First-principles data

r2SCAN predicts that a crystalline TaVC2 gate electrode on amorphous ZrO2, interfacial oxygen 4.5 nm⁻² (remark: a learned potential made the glass; this method failed its lab check) has an effective work function of 4.007 eV. r2SCAN+rVV10 predicts that AuIn5Te8 in No. 111 has an Au–Te nearest-neighbor distance of 2.74 Å and an In–Te nearest-neighbor distance of 2.78 Å. r2SCAN gives SrRh2Cu in No. 160 a 400–700 nm absorption cross section per volume of a sphere in water in the small-particle limit of 12 μm²/μm³ and a 700–1350 nm absorption cross section per volume of a sphere in water in the small-particle limit of 4.4 μm²/μm³. r2SCAN+rVV10 predicts that KRe2O4F7 in No. 13 has a heat of formation of -2.4 eV atom⁻¹. PET-MAD-S 1.6+D3(BJ) (machine-learned potential) predicts that C6H14P4O4Te2 in P-1 (+2.4% biaxial strain in the (001) plane, other dimensions held) has an average in-plane stress (tensile positive) of 0.419 GPa. HSE06 gives Mg6RuO8 in No. 225 a calculated minimum vertical gap between the valence and conduction bands of 2.08 eV. r2SCAN+U gives Ga2CrVO6 in No. 146 a vib. free energy (50 K) of 73 meV atom⁻¹, a vib. free energy (100 K) of 72 meV atom⁻¹, a vib. free energy (200 K) of 66 meV atom⁻¹, a vib. free energy (298 K) of 53 meV atom⁻¹, a vib. free energy (600 K) of -21 meV atom⁻¹ and a vib. free energy (1000 K) of -175 meV atom⁻¹. r2SCAN predicts that Sr2Zn2Ga in No. 12 has a plasma energy of 3.10 eV, a vF,rms of 4.15 ×10⁵ m/s, a product of resistivity and mean free path of 22.8 ×10⁻¹⁶ Ω m², a lowest plasma frequency ωp of 2.06 eV, a ħω_p (max) of 3.83 eV and a figure of merit ρλ along the optimal transport axis of 15.2 ×10⁻¹⁶ Ω m². r2SCAN gives Ti2Rh3In2 in No. 166 a bulk modulus B of 148 GPa. r2SCAN gives Ti4ZnInN2 in No. 187 a Fermi-level DOS projected onto Ti 3d orbitals (per eV per Ti atom) of 0.88, a Fermi-level DOS projected onto Zn 3d orbitals (per eV per Zn atom) of 0.017, a Fermi-level DOS projected onto In 5s orbitals (per eV per In atom) of 0.015, a Fermi-level DOS projected onto In 5p orbitals (per eV per In atom) of 0.061 and a Fermi-level DOS projected onto N 2p orbitals (per eV per N atom) of 0.026. HSE06 gives TiV2Sn in No. 40 a near-Fermi-level density of states (DOS, window half-width ≈ 0.2 eV) of 1.015 states/eV per atom. r2SCAN gives LiNiCr4Se8 in No. 216 a DOS at the Fermi level of 0.25 per eV per atom. r2SCAN with spin–orbit coupling gives NbFe2Ru in F-43m a m_orb(Nb) for M ∥ a of -0.011 μB and a m_orb(Ru) for M ∥ a of 0.021 μB. r2SCAN predicts that Ca2MgZn9 in No. 166 has a plasma energy of 5.90 eV, a vF,rms of 8.26 ×10⁵ m/s, a product of resistivity and mean free path of 12.6 ×10⁻¹⁶ Ω m², a lowest plasma frequency ωp of 5.71 eV, a ħω_p (max) of 6.25 eV and a figure of merit ρλ along the optimal transport axis of 11.3 ×10⁻¹⁶ Ω m². r2SCAN with spin–orbit coupling predicts that FePt2 in No. 12 has a spin magnetization μ₀M of 1.08 T. r2SCAN+U predicts that BaCoTe2O8 in C2/m has a magnetic ordering temperature in the mean-field approximation of 12 K and a Weiss temperature of -11 K.